Calculated properties

According to r²SCAN+rVV10, monoclinic SeTeTi (P2/m, no. 10) has a nearest-neighbour bond length d(Ti–Se) of 2.56 Å and a nearest-neighbour bond length d(Ti–Te) of 2.76 Å.
At the r²SCAN+rVV10 level, hafnium silicon barium aluminum oxide glass (Si/(Hf+Si+Ba+Al) = 0.14, Ba/(Hf+Si+Ba+Al) = 0.13, Al/(Hf+Si+Ba+Al) = 0.06) (remark: a learned potential made the glass) shows a mean Born effective charge of aluminum of 2.89 e, a mean Born effective charge of barium of 2.82 e, a mean Born effective charge of hafnium of 4.75 e, a mean Born effective charge of oxygen of -2.28 e and a mean Born effective charge of silicon of 3.44 e.
At the HISS level, orthorhombic AlMo₂Rh (Cmmm, no. 65) shows a calculated VBM–CBM gap of 0.00 eV.
According to r²SCAN with spin–orbit coupling, holes in the valence band of rhombohedral FeNiSb₂Ti₂ (R3m, no. 160) (remark: The undoped crystal's own electrons and holes change the coefficient by 10 μV/K or more up to 10¹⁹ per cm³ at 900 K, and the second set's often at heavier doping and lower temperature too. Those values hang on the gap, and on giving electrons and holes the same relaxation time. HSE06 gives these bands a gap of 1.50 eV) has a highest power factor normalised by the relaxation time at 300 K of 16 ×10¹⁰ W/(m K² s), a highest power factor normalised by the relaxation time at 600 K of 43 ×10¹⁰ W/(m K² s) and a highest power factor normalised by the relaxation time at 900 K of 55 ×10¹⁰ W/(m K² s).
At the DFT (PBEsol) level, orthorhombic CrMnTa (Imma, no. 74) (remark: without LO-TO splitting) shows an ω_max(Γ) of 388 cm⁻¹.
According to DFT (r2SCAN), hexagonal Ge₃O₉RbTa (P6̄c2, no. 188) has a powder SHG coefficient of 0.10 pm/V, a max. d_SHG (all polarizations parallel) of 0.14 pm/V and a Miller's delta of 0.012 pm/V.
At the DFT (r2SCAN) level, the (10-10) surface of La3PdAl3Ge2 (P-62m) (ending in La over Ge) shows a work function Φ of 2.46 eV.
According to r²SCAN+rVV10, tetragonal AsBaBiNi (P4/nmm, no. 129) has a volume per atom of 26.6 Å³ per atom.
According to PET-OMAD-S (machine-learned potential), cubic AgBiSr₂ (Fm3̄m, no. 225) has a bulk modulus K of 34 GPa.
According to DFT (r2SCAN), tetragonal OSn₂Ti₆ (I4/mmm, no. 139) has a number of 3d electrons per titanium atom in filled states of 2.9, a centroid of the occupied Ti 3d PDOS (EF = 0) of -1.52 eV, a number of 5s electrons per tin atom in filled states of 1.4, a centroid of the occupied Sn 5s PDOS (EF = 0) of -8.57 eV, a number of 5p electrons per tin atom in filled states of 3.3 and a centroid of the occupied Sn 5p PDOS (EF = 0) of -3.34 eV.
At the r²SCAN+rVV10 level, orthorhombic H₅KRb₄ (Immm, no. 71) shows a zz component of the K electric-field-gradient tensor in its principal axis system of -0.75 ×10²¹ V/m², an electric field gradient asymmetry η at the potassium nucleus of 0.60, a magnitude of the K quadrupole coupling constant of 1.09 MHz and a position of the highest-frequency peak in the potassium NQR spectrum of 0.578 MHz.
At the DFT (r2SCAN) level, wurtz-stannite Ag₂CdS₄Si shows an average atomic volume at 300 K of 22.45 Å³ per atom, a crystal density (300 K) of 4.48 g/cm³ and a bulk modulus without zero-point or thermal effects of 60 GPa.
At the r²SCAN+rVV10 level, cubic EuHgKSb (F4̄3m, no. 216) shows a valence-band effective DOS at 300 K of 2.6e+20 per cm³, an energy offset ΔE to the next same-spin valence band of 0.14 eV and an E_VBM − E_VBM(opposite spin) of 0.59 eV.
According to HSE03, the (100) surface of Cs2MgI4 (I4/mmm) (5.8 Å film) has a surface electron affinity χ of 2.08 eV.
According to DFT (r2SCAN), trigonal Ge₂LaNi₂Y (P3̄m1, no. 164) has a worst-axis resistivity scaling figure of merit ρ0 × λ of 16.3 ×10⁻¹⁶ Ω m².
According to DFT (r2SCAN), rhombohedral BiNTi₆ (R3̄m, no. 166) has a N(EF) of 0.68 per eV per atom.